First-principles data

Task: estimate the DFT-r2SCAN result for V<sub>2</sub>SiO<sub>4</sub> (space group Fd-3m, cubic).
Answer: largest site-resolved magnetic moment 2.05 μ_B, magnetization 0.00 T and ferromagnetic stabilization energy relative to the lowest competing magnetic order -448 meV per magnetic atom

Task: estimate the DFT-r2SCAN result for LaBiNi<sub>2</sub>O<sub>6</sub> (space group R3, rhombohedral).
Answer: largest site-resolved magnetic moment 1.38 μ_B, magnetization 0.00 T and ferromagnetic stabilization energy relative to the lowest competing magnetic order -8 meV per magnetic atom

Task: estimate the r2SCAN+U result for CoF4 (space group I4/mmm) (remark: the magnetic order is undecided).
Answer: largest site-resolved magnetic moment 2.37 μ_B, magnetization 0.00 T, abs((N_↑ − N_↓)/(N_↑ + N_↓)) at E<sub>F</sub> 0.0 % and ferromagnetic stabilization energy relative to the lowest competing magnetic order -1.2 meV per magnetic atom

Q: What does r2SCAN+U give for Ni<sub>7</sub>O<sub>8</sub> (space group P2<sub>1</sub>/m, monoclinic)?
A: The largest site-resolved magnetic moment is 1.66 μ_B, the magnetization is 0.00 T and the ferromagnetic stabilization energy relative to the lowest competing magnetic order is -77 meV per magnetic atom.

Q: What does r2SCAN+U give for Na<sub>4</sub>FeO<sub>2</sub>F<sub>3</sub> (space group R-3m, rhombohedral) (remark: the magnetic order is undecided)?
A: The largest site-resolved magnetic moment is 4.04 μ_B and the magnetization is 0.51 T.

Task: estimate the DFT-PBE result for cubic PbVO3 (space group Pm-3m).
Answer: largest site-resolved magnetic moment 0.39 μ_B, magnetization 0.00 T, abs((N_↑ − N_↓)/(N_↑ + N_↓)) at E<sub>F</sub> 0.0 % and ferromagnetic stabilization energy relative to the lowest competing magnetic order -7 meV per magnetic atom

Q: What does DFT-r2SCAN give for Ca6Ni16P7 (space group Fm-3m)?
A: The largest site-resolved magnetic moment is 0.04 μ_B, the magnetization is 0.03 T, the abs((N_↑ − N_↓)/(N_↑ + N_↓)) at E<sub>F</sub> is 2 % and the ferromagnetic stabilization energy relative to the lowest competing magnetic order is 12 meV per magnetic atom.

Task: estimate the DFT-PBE result for dicobalt arsenide (space group P-62m, hexagonal).
Answer: largest site-resolved magnetic moment 0.91 μ_B, magnetization 0.36 T, abs((N_↑ − N_↓)/(N_↑ + N_↓)) at E<sub>F</sub> 86 % and ferromagnetic stabilization energy relative to the lowest competing magnetic order 18 meV per magnetic atom

Task: estimate the r2SCAN+U result for V2SiO6 (space group Fdd2).
Answer: largest site-resolved magnetic moment 0.74 μ_B, magnetization 0.00 T and ferromagnetic stabilization energy relative to the lowest competing magnetic order -26 meV per magnetic atom

Task: estimate the DFT-r2SCAN result for LuMn<sub>2</sub>B<sub>2</sub> (space group I4/mmm, tetragonal).
Answer: largest site-resolved magnetic moment 2.67 μ_B, magnetization 0.00 T, abs((N_↑ − N_↓)/(N_↑ + N_↓)) at E<sub>F</sub> 0.0 % and ferromagnetic stabilization energy relative to the lowest competing magnetic order -185 meV per magnetic atom

Q: What does DFT-r2SCAN give for MnOs<sub>3</sub> (space group P6<sub>3</sub>/mmc, hexagonal)?
A: The largest site-resolved magnetic moment is 3.36 μ_B, the magnetization is 0.00 T, the abs((N_↑ − N_↓)/(N_↑ + N_↓)) at E<sub>F</sub> is 0.0 % and the ferromagnetic stabilization energy relative to the lowest competing magnetic order is -245 meV per magnetic atom.

Q: What does r2SCAN+U give for KCrTi2O6 (space group C2/m)?
A: The largest site-resolved magnetic moment is 2.38 μ_B, the magnetization is 0.00 T and the ferromagnetic stabilization energy relative to the lowest competing magnetic order is -13 meV per magnetic atom.

Q: What does DFT-r2SCAN give for Li<sub>4</sub>BeFeN<sub>4</sub> (space group I222, orthorhombic)?
A: The largest site-resolved magnetic moment is 1.35 μ_B, the magnetization is 0.00 T and the ferromagnetic stabilization energy relative to the lowest competing magnetic order is -40 meV per magnetic atom.

Task: estimate the DFT-r2SCAN result for GdMg<sub>8</sub>Rh (space group P4/m, tetragonal).
Answer: largest site-resolved magnetic moment 7.58 μ_B, magnetization 0.44 T, abs((N_↑ − N_↓)/(N_↑ + N_↓)) at E<sub>F</sub> 17 % and ferromagnetic stabilization energy relative to the lowest competing magnetic order 15 meV per magnetic atom

Q: What does DFT-r2SCAN give for Ba<sub>2</sub>Mn<sub>2</sub>Sb<sub>2</sub>O (space group P6<sub>3</sub>/mmc, hexagonal)?
A: The largest site-resolved magnetic moment is 3.69 μ_B, the magnetization is 0.00 T and the ferromagnetic stabilization energy relative to the lowest competing magnetic order is -100 meV per magnetic atom.

Q: What does DFT-r2SCAN give for GdPtIn (space group P-62m, hexagonal)?
A: The largest site-resolved magnetic moment is 7.13 μ_B, the magnetization is 1.31 T, the abs((N_↑ − N_↓)/(N_↑ + N_↓)) at E<sub>F</sub> is 8 % and the ferromagnetic stabilization energy relative to the lowest competing magnetic order is 11 meV per magnetic atom.

Q: What does DFT-r2SCAN give for NbNi<sub>2</sub>ZnSb<sub>2</sub> (space group I-42d, tetragonal)?
A: The largest site-resolved magnetic moment is 0.20 μ_B, the magnetization is 0.06 T, the abs((N_↑ − N_↓)/(N_↑ + N_↓)) at E<sub>F</sub> is 30 % and the ferromagnetic stabilization energy relative to the lowest competing magnetic order is 3 meV per magnetic atom.

Task: estimate the DFT-r2SCAN result for EuHfN<sub>2</sub> (space group R-3m, rhombohedral).
Answer: largest site-resolved magnetic moment 6.49 μ_B, magnetization 0.00 T, abs((N_↑ − N_↓)/(N_↑ + N_↓)) at E<sub>F</sub> 0.0 % and ferromagnetic stabilization energy relative to the lowest competing magnetic order -20 meV per magnetic atom

Q: What does r2SCAN+rVV10 give for TlUOBr<sub>4</sub> (space group C2/m, monoclinic)?
A: The largest site-resolved magnetic moment is 0.94 μ_B, the magnetization is 0.00 T and the ferromagnetic stabilization energy relative to the lowest competing magnetic order is -8 meV per magnetic atom.

Task: estimate the r2SCAN+rVV10 result for CsVSe<sub>2</sub> (space group P-1, triclinic).
Answer: largest site-resolved magnetic moment 1.49 μ_B, magnetization 0.00 T and ferromagnetic stabilization energy relative to the lowest competing magnetic order -34 meV per magnetic atom

Task: estimate the DFT-r2SCAN result for YFe<sub>8</sub>Co<sub>4</sub> (space group I4/mmm, tetragonal).
Answer: largest site-resolved magnetic moment 2.92 μ_B, magnetization 1.98 T, abs((N_↑ − N_↓)/(N_↑ + N_↓)) at E<sub>F</sub> 53 % and ferromagnetic stabilization energy relative to the lowest competing magnetic order 249 meV per magnetic atom

Task: estimate the DFT-r2SCAN result for Sr<sub>2</sub>Mn<sub>5</sub>Sb<sub>4</sub>F<sub>2</sub> (space group P-4m2, tetragonal) (remark: the magnetic order is undecided).
Answer: largest site-resolved magnetic moment 4.35 μ_B, magnetization 0.19 T and ferromagnetic stabilization energy relative to the lowest competing magnetic order -304 meV per magnetic atom

Q: What does r2SCAN+U give for chromium dioxide (space group R-3m, rhombohedral)?
A: The largest site-resolved magnetic moment is 1.93 μ_B, the magnetization is 0.71 T, the abs((N_↑ − N_↓)/(N_↑ + N_↓)) at E<sub>F</sub> is 100 % and the ferromagnetic stabilization energy relative to the lowest competing magnetic order is 7 meV per magnetic atom.
Experimentally, CrO2 (rutile, P42/mnm) has a saturation magnetisation of 0.647 T (293 K).

Q: What does r2SCAN+U give for Rb2FeO(PO4) (space group Cc)?
A: The largest site-resolved magnetic moment is 3.66 μ_B, the magnetization is 0.00 T and the ferromagnetic stabilization energy relative to the lowest competing magnetic order is -216 meV per magnetic atom.